First-principles data

Calculations on BaYTl₂ [#123] with r²SCAN yield an imaginary part of the dielectric constant due to interband transitions at 3 eV of 9.4 and an imaginary part of the dielectric constant due to interband transitions at 5 eV of 6.5.
Calculations on HfTa₂Si [#63] with r²SCAN yield an imaginary part of the dielectric constant due to interband transitions at 0.5 eV of 47, an imaginary part of the dielectric constant due to interband transitions at 0.75 eV of 39, an imaginary part of the dielectric constant due to interband transitions at 1 eV of 36, an imaginary part of the dielectric constant due to interband transitions at 1.25 eV of 33, an imaginary part of the dielectric constant due to interband transitions at 1.5 eV of 27 and an imaginary part of the dielectric constant due to interband transitions at 2 eV of 23.
With r²SCAN, we obtain for LaYNi2B2N2 [P4mm] an imaginary part of the dielectric constant due to interband transitions at 0.5 eV of 30, an imaginary part of the dielectric constant due to interband transitions at 0.75 eV of 23, an imaginary part of the dielectric constant due to interband transitions at 1 eV of 15, an imaginary part of the dielectric constant due to interband transitions at 1.25 eV of 7.0, an imaginary part of the dielectric constant due to interband transitions at 1.5 eV of 5.6 and an imaginary part of the dielectric constant due to interband transitions at 2 eV of 6.8.
With r²SCAN, we obtain for La2Y2Rh3 [I213] an imaginary part of the dielectric constant due to interband transitions at 3 eV of 18 and an imaginary part of the dielectric constant due to interband transitions at 5 eV of 6.7.
With r²SCAN, we obtain for Ca₄Al₂N [#141] an imaginary part of the dielectric constant due to interband transitions at 3 eV of 11 and an imaginary part of the dielectric constant due to interband transitions at 5 eV of 4.2.
With r²SCAN, we obtain for Sr₂MgRh₂ [#127] an imaginary part of the dielectric constant due to interband transitions at 0.5 eV of 20, an imaginary part of the dielectric constant due to interband transitions at 0.75 eV of 19, an imaginary part of the dielectric constant due to interband transitions at 1 eV of 28, an imaginary part of the dielectric constant due to interband transitions at 1.25 eV of 29, an imaginary part of the dielectric constant due to interband transitions at 1.5 eV of 19 and an imaginary part of the dielectric constant due to interband transitions at 2 eV of 16.
With r²SCAN, we obtain for Rh₄Pt₂Sn₂B [#139] an imaginary part of the dielectric constant due to interband transitions at 0.5 eV of 22, an imaginary part of the dielectric constant due to interband transitions at 0.75 eV of 19, an imaginary part of the dielectric constant due to interband transitions at 1 eV of 21, an imaginary part of the dielectric constant due to interband transitions at 1.25 eV of 40, an imaginary part of the dielectric constant due to interband transitions at 1.5 eV of 64 and an imaginary part of the dielectric constant due to interband transitions at 2 eV of 33.
Calculations on Ni₃Zn₂Ga [#123] with r²SCAN yield an imaginary part of the dielectric constant due to interband transitions at 0.5 eV of 50, an imaginary part of the dielectric constant due to interband transitions at 0.75 eV of 21, an imaginary part of the dielectric constant due to interband transitions at 1 eV of 16, an imaginary part of the dielectric constant due to interband transitions at 1.25 eV of 15, an imaginary part of the dielectric constant due to interband transitions at 1.5 eV of 15 and an imaginary part of the dielectric constant due to interband transitions at 2 eV of 12.
Calculations on Cu2HfSn [P63/mmc] with r²SCAN yield an imaginary part of the dielectric constant due to interband transitions at 3 eV of 19 and an imaginary part of the dielectric constant due to interband transitions at 5 eV of 11.
Calculations on Sc₂NiRhIn₄ [#38] with r²SCAN yield an imaginary part of the dielectric constant due to interband transitions at 3 eV of 13 and an imaginary part of the dielectric constant due to interband transitions at 5 eV of 8.2.
Calculations on Dy₅Ge₃B [#193] with r²SCAN yield an imaginary part of the dielectric constant due to interband transitions at 3 eV of 12 and an imaginary part of the dielectric constant due to interband transitions at 5 eV of 9.6.
Calculations on Ba2CoIr [R3m] with r2SCAN+rVV10 yield an imaginary part of the dielectric constant due to interband transitions at 0.5 eV of 33, an imaginary part of the dielectric constant due to interband transitions at 0.75 eV of 20, an imaginary part of the dielectric constant due to interband transitions at 1 eV of 19, an imaginary part of the dielectric constant due to interband transitions at 1.25 eV of 17, an imaginary part of the dielectric constant due to interband transitions at 1.5 eV of 17 and an imaginary part of the dielectric constant due to interband transitions at 2 eV of 14.
Calculations on Sr₃Pd₂Cu₃ [#63] with r²SCAN yield an imaginary part of the dielectric constant due to interband transitions at 0.5 eV of 48, an imaginary part of the dielectric constant due to interband transitions at 0.75 eV of 37, an imaginary part of the dielectric constant due to interband transitions at 1 eV of 25, an imaginary part of the dielectric constant due to interband transitions at 1.25 eV of 18, an imaginary part of the dielectric constant due to interband transitions at 1.5 eV of 14 and an imaginary part of the dielectric constant due to interband transitions at 2 eV of 11.
Calculations on CaAg₄ZnIn₂ [#166] with r²SCAN yield an imaginary part of the dielectric constant due to interband transitions at 0.5 eV of 79, an imaginary part of the dielectric constant due to interband transitions at 0.75 eV of 42, an imaginary part of the dielectric constant due to interband transitions at 1 eV of 26, an imaginary part of the dielectric constant due to interband transitions at 1.25 eV of 18, an imaginary part of the dielectric constant due to interband transitions at 1.5 eV of 19 and an imaginary part of the dielectric constant due to interband transitions at 2 eV of 16.
Calculations on Pt₁₂In₃Sb [#123] with r²SCAN yield an imaginary part of the dielectric constant due to interband transitions at 0.5 eV of 23, an imaginary part of the dielectric constant due to interband transitions at 0.75 eV of 26, an imaginary part of the dielectric constant due to interband transitions at 1 eV of 33, an imaginary part of the dielectric constant due to interband transitions at 1.25 eV of 40, an imaginary part of the dielectric constant due to interband transitions at 1.5 eV of 43 and an imaginary part of the dielectric constant due to interband transitions at 2 eV of 38.
With r²SCAN, we obtain for Rb₄Au₃Cd [#25] an imaginary part of the dielectric constant due to interband transitions at 0.5 eV of 4.1, an imaginary part of the dielectric constant due to interband transitions at 0.75 eV of 4.2, an imaginary part of the dielectric constant due to interband transitions at 1 eV of 1.8, an imaginary part of the dielectric constant due to interband transitions at 1.25 eV of 2.7, an imaginary part of the dielectric constant due to interband transitions at 1.5 eV of 4.3 and an imaginary part of the dielectric constant due to interband transitions at 2 eV of 6.7.
With r²SCAN, we obtain for Zr5Si3P [P63/mcm] an imaginary part of the dielectric constant due to interband transitions at 3 eV of 14 and an imaginary part of the dielectric constant due to interband transitions at 5 eV of 13.
Calculations on Ni7GaGe2 [I4/mmm] with r²SCAN yield an imaginary part of the dielectric constant due to interband transitions at 0.5 eV of 109, an imaginary part of the dielectric constant due to interband transitions at 0.75 eV of 59, an imaginary part of the dielectric constant due to interband transitions at 1 eV of 57, an imaginary part of the dielectric constant due to interband transitions at 1.25 eV of 42, an imaginary part of the dielectric constant due to interband transitions at 1.5 eV of 27 and an imaginary part of the dielectric constant due to interband transitions at 2 eV of 16.
With r²SCAN, we obtain for W₂C [#58] an imaginary part of the dielectric constant due to interband transitions at 3 eV of 16 and an imaginary part of the dielectric constant due to interband transitions at 5 eV of 13.
With r²SCAN, we obtain for Ca₂AuZn₆ [#164] an imaginary part of the dielectric constant due to interband transitions at 3 eV of 6.8 and an imaginary part of the dielectric constant due to interband transitions at 5 eV of 4.4.
Calculations on Sr3In8Ga3 [Immm] with r²SCAN yield an imaginary part of the dielectric constant due to interband transitions at 0.5 eV of 94, an imaginary part of the dielectric constant due to interband transitions at 0.75 eV of 68, an imaginary part of the dielectric constant due to interband transitions at 1 eV of 46, an imaginary part of the dielectric constant due to interband transitions at 1.25 eV of 37, an imaginary part of the dielectric constant due to interband transitions at 1.5 eV of 29 and an imaginary part of the dielectric constant due to interband transitions at 2 eV of 26.
With r²SCAN, we obtain for ordered Zr₀.₅Ti₀.₅ [#38] an imaginary part of the dielectric constant due to interband transitions at 3 eV of 16 and an imaginary part of the dielectric constant due to interband transitions at 5 eV of 7.7.
With r²SCAN, we obtain for Mn₂Fe₂Ni₂GaAl [#115] an imaginary part of the dielectric constant due to interband transitions at 3 eV of 15 and an imaginary part of the dielectric constant due to interband transitions at 5 eV of 7.2.
Calculations on TaRhAu [#44] with r²SCAN yield an imaginary part of the dielectric constant due to interband transitions at 0.5 eV of 18, an imaginary part of the dielectric constant due to interband transitions at 0.75 eV of 23, an imaginary part of the dielectric constant due to interband transitions at 1 eV of 27, an imaginary part of the dielectric constant due to interband transitions at 1.25 eV of 15, an imaginary part of the dielectric constant due to interband transitions at 1.5 eV of 15 and an imaginary part of the dielectric constant due to interband transitions at 2 eV of 14.